Calculated properties

| formula | space group | system | method | remark | result |
|---|---|---|---|---|---|
| Co6Ge2B | Amm2 | - | r2SCAN meta-GGA | - | energy of formation 0.0 eV/atom |
| calcium titanate (001) [Pnma]/yttrium scandate (100) [Pnma] interface | - | - | r2SCAN+rVV10 | - | work of separation 2.92 J/m²; shortest distance across 1.95 Å; interface dipole 0.134 eV |
| CuIn3P2Te2 | P-4m2 | electrons | r2SCAN + spin-orbit coupling | The undoped crystal's own electrons and holes change the coefficient by 10 μV/K or more up to 10¹⁸ per cm³ at 600 K and up to 10¹⁹ at 900 K, and the second set's often at heavier doping and lower temperature too. Those values hang on the gap, and on giving electrons and holes the same relaxation time. r2SCAN usually makes a gap too narrow. HSE06 gives these bands a gap of 0.66 eV | highest power factor over relaxation time (300 K) 2.9 ×10¹⁰ W/(m K² s); highest power factor over relaxation time (600 K) 12 ×10¹⁰ W/(m K² s); highest power factor over relaxation time (900 K) 28 ×10¹⁰ W/(m K² s) |
| YbZnSn | P63mc | holes | r2SCAN + spin-orbit coupling | The undoped crystal's own electrons and holes change the coefficient by 10 μV/K or more up to 10²¹ per cm³ at 300 K, up to 10²¹ at 600 K and up to 10²¹ at 900 K, and the second set's often at heavier doping and lower temperature too. Those values, of which some even have their sign reversed, hang on the overlap, and on giving electrons and holes the same relaxation time. r2SCAN can close a real gap | Seebeck coefficient at 900 K (doping 1e+18 per cm³) -67 μV/K; Seebeck coefficient at 900 K (doping 1e+19 per cm³) -67 μV/K; Seebeck coefficient at 900 K (doping 1e+20 per cm³) -68 μV/K; Seebeck coefficient at 900 K (doping 1e+21 per cm³) -72 μV/K |
| Li5AlCl8 | Cmmm | - | r2SCAN meta-GGA | - | energy above hull 8 meV/atom; cohesive energy 3.56 eV/atom; density 2.16 g/cm³ |
| monoclinic hafnia | P21/c | hafnium-site magnesium neighboring hafnium-site niobium | HSE06 hybrid DFT | the host may rearrange around Mg_Hf–Nb_Hf(+1); the host may rearrange around Mg_Hf(+2) | binding energy (positive if they attract) (Fermi level at the host's own trapped hole's level) -0.31 eV |
| calcium peroxide (CaO2) | C2/c | +2% [010] uniaxial strain | r2SCAN meta-GGA | - | longest distance from O to its first shell of neighbours 1.490 Å; mean transverse strain -0.556 % |
| K2NaNiF6 | I4/mmm | (110) surface, ending in NaNiF4 over F, from the bulk band edges | HSE06 hybrid DFT | - | surface electron affinity 5.0 eV |
| NaNi4As3 | P4/mmm | - | r2SCAN meta-GGA | - | energy of formation -0.3 eV/atom |
| Mg30MnFeO32 | Pmmm | - | r2SCAN+U | - | electrons per atom (filled shells, Mn 3d) 5.2; band centre from the valence band top (filled shells, Mn 3d) -2.63 eV; electrons per atom (filled shells, Fe 3d) 6.2; band centre from the valence band top (filled shells, Fe 3d) -3.36 eV; electrons per atom (filled shells, O 2p) 5.5; band centre from the valence band top (filled shells, O 2p) -3.85 eV |
| indium(I) sulfide (In2S) | P31m | - | r2SCAN+rVV10 | - | rms displacement along one axis at 0 K (In) 0.051 Å; rms displacement along one axis at 0 K (S) 0.063 Å |
| Ti4InN | Cmcm | - | r2SCAN meta-GGA | - | mean Bader charge (Ti) 0.88 e; mean Bader charge (In) -1.49 e; mean Bader charge (N) -2.01 e |
| Ag3TlGa2Se6 | I-4 | - | DFT (PBEsol) | - | volume 26 Å³/atom |
| ErCuS2 | Pnma | - | r2SCAN meta-GGA | - | electron density of states mass 2.0 m_e; effective density of conduction states at 300 K 6.8e+19 per cm³; distance to the next conduction band 0.00 eV; hole mass 1.1 m_e; hole density of states mass 1.1 m_e; effective density of valence states at 300 K 3e+19 per cm³ |
| AgCrZrS4 | P2/m | - | r2SCAN meta-GGA | - | field gradient Vzz (Cr) 1.21 ×10²¹ V/m²; field gradient's asymmetry (Cr) 0.26; quadrupole coupling size (Cr) 4.37 MHz; highest NQR line (Cr) 2.21 MHz; field gradient Vzz (Zr) -1.54 ×10²¹ V/m²; field gradient's asymmetry (Zr) 0.82 |
| MnAl6C4(10-11) slab | P-3m1 | - | r2SCAN meta-GGA | - | surface energy 1.5 J/m2 |
| ScZrIn3 | P21/c | - | r2SCAN meta-GGA | - | field gradient Vzz (Sc) -1.28 ×10²¹ V/m²; field gradient's asymmetry (Sc) 0.50; quadrupole coupling size (Sc) 6.81 MHz; highest NQR line (Sc) 1.42 MHz; field gradient Vzz (Zr) 4.31 ×10²¹ V/m²; field gradient's asymmetry (Zr) 0.26 |
| LuBiO3 | R-3 | - | r2SCAN meta-GGA | - | bulk over shear modulus 2.08; longitudinal sound speed 4.01 km/s; transverse sound speed 2.17 km/s; mean sound speed 2.43 km/s; Debye temperature 294 K; minimum lattice thermal conductivity 0.77 W/(m K) |
| Nb2Ge | I4/mcm | - | r2SCAN meta-GGA | - | phonon-limited resistivity at 300 K 64 μΩ cm |
| Ta2W2O11 | R-3m | - | HSE06 hybrid DFT | - | calculated least direct gap 4.34 eV; calculated band gap with spin-orbit coupling 4.20 eV |
| lithium indium tungstate (LiInW2O8) | C2/c | (130) slab, terminated by O (out of LiO) over half a layer of O, half a layer of In2W2O2, O, half a layer of O, O, O, Li (out of LiO) and WO | r2SCAN meta-GGA | - | surface energy 0.6 J/m2 |
| Pd5Pb | C2/m | - | HISS | - | density of states within about 0.2 eV of the Fermi level 0.319 states/eV per atom |
| TaAu4Zn5 | P4/mmm | - | r2SCAN meta-GGA | - | field gradient Vzz (Ta) 18.6 ×10²¹ V/m²; field gradient's asymmetry (Ta) 0.00; quadrupole coupling size (Ta) 1426 MHz; highest NQR line (Ta) 306 MHz |
| SrZr3N4 | P63/mmc | - | r2SCAN meta-GGA | metallic, and in good metals electrons carry most of the heat | bulk over shear modulus 1.49; longitudinal sound speed 7.67 km/s; transverse sound speed 4.57 km/s; mean sound speed 5.06 km/s; Debye temperature 638 K; minimum lattice thermal conductivity 1.7 W/(m K) |